Cu2Pd3Y3 (Cmcm); DFT (r2SCAN); minimum Pd–Cu interatomic distance 2.51 Å; minimum Y–Pd interatomic distance 2.87 Å; minimum Y–Cu interatomic distance 2.91 Å